First-principles data

r²SCAN+U run on O₉Ta₂V₄ (P-3c1, #165) finished: density = 7.03 g/cm3
r²SCAN+rVV10 run on NaAuBr₄·2H₂O (Pnma, #62) finished: hull distance = 0.0 meV/atom, cohesion energy = 3.07 eV atom⁻¹, density = 4.43 g/cm3, formation energy per atom including spin-orbit coupling = -0.915 eV atom⁻¹
r²SCAN+U+rVV10 run on FeF3 (R-3) finished: hull distance = 124 meV/atom, density = 3.52 g/cm3; vs observed: FeF3 (D0_12, R-3c): density 3.52 g/cm³
AM05 run on BaCa2O3 (Immm) finished: cell volume per atom = 16.3 Å³ per atom
derived from AMSET without the carriers' screening of phonons (r²SCAN's bands fitted to HSE06's, with spin-orbit coupling), and from the phonons' Boltzmann equation (r²SCAN+rVV10) run on BiO₆ScSr₂ (P2₁/c, #14) finished: maximum n-type thermoelectric figure of merit at room temperature using the computed κL = 0.0218
DFT-HSE06 run on C15H16INO (P-1) finished: computed band gap Eg = 2.43 eV
DFT-r2SCAN run on Mn₂NiSb₆ (P-31m, #162) finished: nearest-neighbour Ni–Sb distance = 2.61 Å, nearest-neighbour Mn–Sb distance = 2.68 Å
r²SCAN+U run on CrF₄Sn (C2/c, #15) finished: nearest-neighbour Cr–F distance = 2.00 Å, nearest-neighbour Sn–F distance = 2.43 Å
DFT-r2SCAN run on Sr-åkermanite (MgO₇Si₂Sr₂) finished: B/G = 1.98, compressional wave velocity = 6.56 km/s, transverse wave speed cT = 3.61 km/s, Debye-averaged speed of sound = 4.02 km/s, ΘD = 499 K, amorphous limit of the lattice thermal conductivity = 1.3 W/(m K)
DFT-r2SCAN run on GeO₃Sr (P2₁/c, #14) finished: hull distance = 79 meV/atom, cohesion energy = 5.28 eV atom⁻¹, density = 4.40 g/cm3; vs observed: GeO3Sr (triclinic, P-1): density 4.47 g/cm³ (direct density measurement)
DFT-r2SCAN run on Sr3W2N6 (I4/mmm), (101) surface, ending in WN over N finished: average surface stress (fxx + fyy)/2 (positive in tension) = 3.4 N/m
DFT-r2SCAN run on Ag₃Au₃Cu₂ (Immm, #71) finished: reflectivity at 450 nm = 53 %, reflectivity at 550 nm = 70 %, reflectivity at 633 nm = 86 %, reflectivity at 650 nm = 89 %
r²SCAN+U+rVV10 run on AuBr₆Cs₂Ni (I4/mmm, #139) finished: m*_DOS (electrons) = 5.1 m0, effective DOS Nc (T = 300 K) = 2.9e+20 cm^-3, E(next same-spin CB) − E(lowest CB) = 0.50 eV, valence-band hole effective mass = 0.47 m0, hole DOS effective mass = 1.7 m0, effective valence band density of states (300 K) = 5.5e+19 cm^-3
DFT-r2SCAN run on CeRhSi (Pnma, #62) finished: electron effective mass me* along the a direction = 1.7 m0, electron effective mass along [010] = 2.2 m0, electron effective mass along c = 3.2 m0
r²SCAN+rVV10 run on C16H13F6N5O (P1) finished: energy separation between the two highest valence bands = 0.09 eV
r²SCAN+U run on BaCuLaO₆Ru (I-4, #82) finished: per-atom electron population of the occupied Ba(5p) states = 5.9, occupied Ba 5p band center relative to the valence band maximum = -10.79 eV, per-atom electron population of the occupied La(5d) states = 1.1, occupied La 5d band center relative to the valence band maximum = -3.37 eV, per-atom electron population of the occupied La(4f) states = 0.2, occupied La 4f band center relative to the valence band maximum = -2.44 eV
DFT-r2SCAN run on Ga₂Sc₂Te (R-3m, #166) finished: cell volume per atom = 21.4 Å³ per atom
r²SCAN+rVV10 run on RbTl2LaCl6 (R3) finished: basal-plane hole effective mass = 2.9 m0, hole mass parallel to the c-axis = 30 m0
r²SCAN+rVV10 run on FOP (P2₁, #4) (remark: without LO-TO splitting) finished: highest optical phonon frequency at Γ = 926 cm^-1
DFT-r2SCAN run on Cu₆RhZn (P-6m2, #187) finished: ε′(633 nm) = -14, imaginary part of the dielectric function at 633 nm = 19
DFT-r2SCAN run on Ba₅BiSi₂ (I4/mcm, #140) finished: electric field gradient Vzz at Si = 3.44 ×10²¹ V/m², η of the EFG at Si = 0.10, electric field gradient Vzz at Bi = 17.8 ×10²¹ V/m², η of the EFG at Bi = 0.00, magnitude of CQ(Bi) = 182 MHz, Bi NQR frequency ν_NQR (highest line) = 30.3 MHz
DFT-r2SCAN run on K₄O₄Pb (P-1, #2) finished: per-atom electron population of the occupied O(2p) states = 5.1, occupied O 2p band center relative to the valence band maximum = -0.61 eV
DFT-r2SCAN run on AgFe₄Zr (F-43m, #216) finished: mean Bader basin volume V_Bader of Zr = 13.8 Å3, mean Bader basin volume V_Bader of Fe = 13.5 Å3, mean Bader basin volume V_Bader of Ag = 18.1 Å3
DFT-r2SCAN run on NbTi₂Zn (I4/mmm, #139) finished: site-resolved magnetic moment (Ti) = 0.32 μB, site-resolved magnetic moment (Nb) = -0.13 μB